DFT results

| Compound | Space group | Functional | Result |
|---|---|---|---|
| tetragonal CaVRh$_2$ | P4/mmm, no. 123 | r2SCAN | V 3d orbital occupancy per atom 3.8; vanadium 3d band centre (filled states only, Fermi level at zero) -2.63 eV; Rh 4d orbital occupancy per atom 8.5; rhodium 4d band centre (filled states only, Fermi level at zero) -2.80 eV |
| Y3MnGa3 | C2/m | r2SCAN | Ga 4p orbital occupancy per atom 2.6; gallium 4p band centre (filled states only, Fermi level at zero) -1.81 eV |
| CsMgAlH6 | Imma | r2SCAN | Cs 5p orbital occupancy per atom 6.0; mean energy of the filled cesium 5p states measured from the valence band edge -7.92 eV; Al 3p orbital occupancy per atom 1.9; mean energy of the filled aluminum 3p states measured from the valence band edge -3.25 eV; H 1s orbital occupancy per atom 1.4; mean energy of the filled hydrogen 1s states measured from the valence band edge -2.43 eV |
| C13H13AgN4O4S | P-1 | r2SCAN+rVV10 | Ag 4d orbital occupancy per atom 9.9; mean energy of the filled silver 4d states measured from the valence band edge -2.27 eV; C 2p orbital occupancy per atom 2.7; mean energy of the filled carbon 2p states measured from the valence band edge -5.24 eV; O 2p orbital occupancy per atom 4.5; mean energy of the filled oxygen 2p states measured from the valence band edge -3.94 eV |
| hexagonal NaNbS$_2$ | P6$_3$/mmc, no. 194 | r2SCAN | Nb 4d orbital occupancy per atom 4.2; S 3p orbital occupancy per atom 4.7; mean energy of the filled sulfur 3p states measured from the valence band edge -4.41 eV |
| hexagonal LaAg$_2$Zn$_3$ | P6/mmm, no. 191 | r2SCAN | La 5d orbital occupancy per atom 2.8; lanthanum 5d band centre (filled states only, Fermi level at zero) -1.97 eV; La 4f orbital occupancy per atom 0.1; lanthanum 4f band centre (filled states only, Fermi level at zero) -2.10 eV; Ag 4d orbital occupancy per atom 9.8; silver 4d band centre (filled states only, Fermi level at zero) -5.34 eV |
| LTA-type zeolite SiO$_2$ | - | r2SCAN | Si 3p orbital occupancy per atom 0.9; mean energy of the filled silicon 3p states measured from the valence band edge -4.68 eV; O 2p orbital occupancy per atom 5.2; mean energy of the filled oxygen 2p states measured from the valence band edge -2.82 eV |
| orthorhombic BaAuGe$_2$ | Cmcm, no. 63 | r2SCAN | Ba 5p orbital occupancy per atom 6.0; barium 5p band centre (filled states only, Fermi level at zero) -13.98 eV; Au 5d orbital occupancy per atom 9.6; gold 5d band centre (filled states only, Fermi level at zero) -5.06 eV; Ge 4s orbital occupancy per atom 1.6; germanium 4s band centre (filled states only, Fermi level at zero) -8.45 eV |
| orthorhombic U$_2$Ta$_3$Ge$_4$ | Pnma, no. 62 | r2SCAN | U 6d orbital occupancy per atom 2.9; uranium 6d band centre (filled states only, Fermi level at zero) -2.96 eV; U 5f orbital occupancy per atom 2.9; uranium 5f band centre (filled states only, Fermi level at zero) -0.61 eV; Ta 5d orbital occupancy per atom 4.0; tantalum 5d band centre (filled states only, Fermi level at zero) -2.26 eV |
| monoclinic PdGeAs$_4$ | P2$_1$/c, no. 14 | r2SCAN | Pd 4d orbital occupancy per atom 9.0; palladium 4d band centre (filled states only, Fermi level at zero) -4.16 eV; Ge 4s orbital occupancy per atom 1.4; germanium 4s band centre (filled states only, Fermi level at zero) -8.93 eV; Ge 4p orbital occupancy per atom 2.5; As 4s orbital occupancy per atom 1.7 |
| tetragonal CaNpRh$_5$P$_2$ | P4/mmm, no. 123 | r2SCAN | Np 6d orbital occupancy per atom 2.8; neptunium 6d band centre (filled states only, Fermi level at zero) -3.00 eV; Np 5f orbital occupancy per atom 3.9; neptunium 5f band centre (filled states only, Fermi level at zero) -1.10 eV; Rh 4d orbital occupancy per atom 8.3; rhodium 4d band centre (filled states only, Fermi level at zero) -2.81 eV |
| Tb6CoTe2 | Pmc21 | r2SCAN+rVV10 | Tb 5d orbital occupancy per atom 2.3; terbium 5d band centre (filled states only, Fermi level at zero) -1.68 eV; Co 3d orbital occupancy per atom 7.9; cobalt 3d band centre (filled states only, Fermi level at zero) -1.76 eV; Te 5s orbital occupancy per atom 1.6; tellurium 5s band centre (filled states only, Fermi level at zero) -12.52 eV |
| tetragonal Sc$_4$Pt$_3$Al$_{16}$ | P4/mmm, no. 123 | r2SCAN | Sc 3d orbital occupancy per atom 2.1; scandium 3d band centre (filled states only, Fermi level at zero) -2.29 eV; Pt 5d orbital occupancy per atom 9.0; platinum 5d band centre (filled states only, Fermi level at zero) -5.19 eV; Al 3p orbital occupancy per atom 2.2; aluminum 3p band centre (filled states only, Fermi level at zero) -3.99 eV |
| rhombohedral EuMn(CO$_3$)$_2$ | R-3, no. 148 | r2SCAN+U | C 2p orbital occupancy per atom 1.4; mean energy of the filled carbon 2p states measured from the valence band edge -10.26 eV; O 2p orbital occupancy per atom 4.4; mean energy of the filled oxygen 2p states measured from the valence band edge -7.10 eV |
| triclinic C$_{22}$H$_{22}$CoN$_4$O$_6$ | P-1, no. 2 | r2SCAN+rVV10 | C 2p orbital occupancy per atom 2.6; mean energy of the filled carbon 2p states measured from the valence band edge -5.80 eV; O 2p orbital occupancy per atom 4.8; mean energy of the filled oxygen 2p states measured from the valence band edge -4.78 eV |
| MgTi2Ir2CuAl2 | P-4m2 | r2SCAN | Ti 3d orbital occupancy per atom 3.0; titanium 3d band centre (filled states only, Fermi level at zero) -2.08 eV; Ir 5d orbital occupancy per atom 8.1; iridium 5d band centre (filled states only, Fermi level at zero) -3.21 eV; Cu 3d orbital occupancy per atom 9.7; copper 3d band centre (filled states only, Fermi level at zero) -3.35 eV |
| rhombohedral Cs$_2$Hg$_3$CdF$_{12}$ | R-3m, no. 166 | r2SCAN | Cs 5p orbital occupancy per atom 6.0; cesium 5p band centre (filled states only, Fermi level at zero) -6.05 eV; Hg 5d orbital occupancy per atom 9.7; mercury 5d band centre (filled states only, Fermi level at zero) -4.68 eV; Cd 4d orbital occupancy per atom 9.9; cadmium 4d band centre (filled states only, Fermi level at zero) -5.68 eV |
| orthorhombic Ca$_5$GeSb$_2$ | Pnma, no. 62 | r2SCAN+rVV10 | Sb 5p orbital occupancy per atom 4.9; mean energy of the filled antimony 5p states measured from the valence band edge -1.73 eV |
| Ag3Au2Ga3 | Cmcm | r2SCAN | Ag 4d orbital occupancy per atom 9.8; silver 4d band centre (filled states only, Fermi level at zero) -5.00 eV; Au 5d orbital occupancy per atom 9.6; gold 5d band centre (filled states only, Fermi level at zero) -5.22 eV; Ga 4s orbital occupancy per atom 1.3; gallium 4s band centre (filled states only, Fermi level at zero) -6.57 eV |
| Ti2CoRhBi2 | Pm | r2SCAN | Ti 3d orbital occupancy per atom 2.8; mean energy of the filled titanium 3d states measured from the valence band edge -1.66 eV; Co 3d orbital occupancy per atom 8.1; mean energy of the filled cobalt 3d states measured from the valence band edge -1.53 eV; Rh 4d orbital occupancy per atom 8.4; mean energy of the filled rhodium 4d states measured from the valence band edge -2.84 eV |
| monoclinic CaAg$_2$Ge | Cm, no. 8 | r2SCAN | Ag 4d orbital occupancy per atom 9.8; silver 4d band centre (filled states only, Fermi level at zero) -5.03 eV; Ge 4s orbital occupancy per atom 1.6; germanium 4s band centre (filled states only, Fermi level at zero) -8.52 eV; Ge 4p orbital occupancy per atom 3.5; germanium 4p band centre (filled states only, Fermi level at zero) -2.79 eV |
| triclinic C$_{20}$H$_{11}$F$_2$NO$_2$ | P-1, no. 2 | r2SCAN+rVV10 | C 2p orbital occupancy per atom 2.7; mean energy of the filled carbon 2p states measured from the valence band edge -5.12 eV; H 1s orbital occupancy per atom 0.7; mean energy of the filled hydrogen 1s states measured from the valence band edge -5.91 eV; O 2p orbital occupancy per atom 4.3; mean energy of the filled oxygen 2p states measured from the valence band edge -4.91 eV |
| hexagonal Ac$_2$Ni$_2$I | P-6m2, no. 187 | r2SCAN+rVV10 | I 5p orbital occupancy per atom 5.2; iodine 5p band centre (filled states only, Fermi level at zero) -4.91 eV |
| Y3Sc4 | Immm | r2SCAN | Y 4d orbital occupancy per atom 2.3; yttrium 4d band centre (filled states only, Fermi level at zero) -1.01 eV; Sc 3d orbital occupancy per atom 1.7; scandium 3d band centre (filled states only, Fermi level at zero) -0.83 eV |